Within r2SCAN meta-GGA, Th₆Mn₂₃ (Fm3̄m, #225) is found to have a volume of the unit cell (116 atoms) of 2126 Å³ and a volume per atom of 18.33 Å³.
Within r2SCAN meta-GGA, Bi₆RuO₁₂ (P1̄, #2) is found to have a unit cell volume (19 atoms) of 284.8 Å³.
Tl₂SeBr₆ (P2₁/c, #14) was studied in r2SCAN+rVV10, where its conventional cell volume (18 atoms) equals 547.0 Å³ and its volume per atom equals 30.39 Å³.
Within r2SCAN+SOC, Hf₅Zn₄Al (P4/mmm, #123) is found to have a unit cell volume (10 atoms) of 178.0 Å³.
YTa2H6 (I4/mmm) was studied in DFT (PBEsol), where its unit cell volume equals 154.3 Å³ and its number of atoms in the cell equals 18.
GaAl₇N₈ (Pmm2, #25) was studied in PET-MAD-S 1.6 (machine-learned potential), where its volume of the conventional unit cell equals 168.9 Å³ and its number of atoms in the cell equals 16.
Cs₂NaTbCl₆ (Fm3̄m, #225) was studied in r2SCAN+rVV10, where its conventional cell volume equals 1210 Å³ and its number of atoms in the cell equals 40.
TiNb₃Al₂₀ (P312, #149) was studied in r2SCAN meta-GGA, where its unit cell volume equals 384.2 Å³, its number of atoms in the cell equals 24 and its volume per atom equals 16.01 Å³.
Within PET-OMat-S (machine-learned potential), Fe₄Co₂PdNi₃ (Amm2, #38) is found to have a volume of the unit cell of 233.4 Å³, a number of atoms in the cell of 20 and a volume per atom of 11.67 Å³.
Within r2SCAN meta-GGA, Pu3B2N4 (Immm) is found to have a cell volume V (Z = 2) of 224.6 Å³.
trilithium phosphide (Pm3̄n, #223) was studied in vdW-DF3-opt1, where its cell volume equals 105.8 Å³ and its number of formula units Z equals 2.
Within MEAM (force field), Co5Pd (P4/mmm) is found to have a unit cell volume of 70.36 Å³ and a number of formula units Z of 1.
Within DFT (PBEsol), Pd3TeSe5 (R3) is found to have a unit cell volume (hexagonal axes) of 540.0 Å³ and a number of formula units Z of 3.
Within r2SCANh, chalcopyrite BeSiAs2 (I-42d) is found to have a volume of the unit cell of 301.4 Å³ and a number of formula units Z of 4.
Within DFT-LDA, BiGaO₂S (P4mm, #99) is found to have a unit cell volume of 79.41 Å³ and a number of atoms in the cell of 5.
Within PET-OMAD-S (machine-learned potential), Sc2C (R-3m) is found to have a conventional cell volume (hexagonal axes) of 155.0 Å³ and a number of formula units Z of 3.
Within DFT (PBEsol), Ga₇As₅Sb₂ (R3m, #160) is found to have a conventional cell volume (hexagonal axes, 42 atoms) of 1023 Å³.
Within r2SCAN+U, Lu2VMoO7 (Imma) is found to have a volume of the unit cell (44 atoms) of 508.6 Å³.
Hf₂Zr₂Pt₃Au (Pmm2, #25) was studied in DFT (PBEsol), where its cell volume V (8 atoms) equals 147.9 Å³ and its volume per atom equals 18.49 Å³.
Within RPBE, cobalt thiophosphate (C2/m, #12) (remark: it relaxed far from the starting structure) is found to have a cell volume (20 atoms) of 480.0 Å³.
wolfram (Pm3̄n, #223) was studied in PET-OMat-S (machine-learned potential), where its unit-cell volume (8 atoms) equals 131.4 Å³.
Zr₃CN₂ (P3̄m1, #164) was studied in DFT (PBE), where its volume of the unit cell equals 74.82 Å³, its number of formula units Z equals 1 and its volume per atom equals 12.47 Å³.
Cd₃Mg₄S₄Se₃ (R3m, #160) was studied in PET-OMat-S (machine-learned potential), where its conventional cell volume (hexagonal axes) equals 1091 Å³ and its number of formula units Z equals 3.
Ti2Nb7Se (C2/m) was studied in r2SCAN meta-GGA, where its cell volume (Z = 4) equals 720.0 Å³ and its volume per atom equals 18.00 Å³.
Within MACE-MPA-0 (machine-learned potential), AgZnSbO₄ (I4̄, #82) is found to have a unit-cell volume (Z = 2) of 239.1 Å³ and a volume per atom of 17.08 Å³.
MoGeSi (P4/nmm, #129) was studied in r2SCAN meta-GGA, where its volume of the unit cell equals 85.26 Å³ and its number of atoms in the cell equals 6.
Within r2SCAN meta-GGA, Mo₂PtPd₃ (Pmm2, #25) is found to have a cell volume V of 89.28 Å³, a number of formula units Z of 1 and a volume per atom of 14.88 Å³.
brown phase BaNd₂CuO₅ was studied in HSE06+D3, where its unit cell volume (18 atoms) equals 253.8 Å³.
Within rev-vdW-DF2, ZrTi₃Se₁₂ (Cm, #8) is found to have a unit cell volume of 702.2 Å³ and a number of atoms in the cell of 32.
Within r2SCAN meta-GGA, LuPdIn (P-62m) is found to have a unit-cell volume (9 atoms) of 187.0 Å³.
ZnSc2In (Pmmm) was studied in DFT (PBEsol), where its unit cell volume equals 79.03 Å³ and its number of atoms in the cell equals 4.
Hg₂SnSiP₄ (I4̄, #82) was studied in r2SCAN meta-GGA, where its unit cell volume equals 371.7 Å³ and its number of formula units Z equals 2.